Calculated properties

Li3Fe5Cr10O24 (Cm) by Boltzmann equation in r2SCAN+U (remark: without scattering by spins) => ratio of κ_ph along the most conductive direction to that along the least conductive (300 K, Boltzmann equation, r²SCAN+U) 1.15, lattice thermal conductivity along the least conductive direction at 300 K (r2SCAN+U) 24.69 W/(m K), average lattice thermal conductivity at 300 K from the Boltzmann transport equation with r2SCAN+U 26.88 W/(m K)
triclinic V2CoO6 by Boltzmann equation in r2SCAN+U (remark: without scattering by spins) => ratio of κ_ph along the most conductive direction to that along the least conductive (300 K, Boltzmann equation, r²SCAN+U) 1.48, minimum over directions of the lattice thermal conductivity κ_l at 300 K from Boltzmann transport using r2SCAN with a Hubbard U correction 3.74 W/(m K), κ_l,avg at T = 300 K from r²SCAN+U 4.68 W/(m K)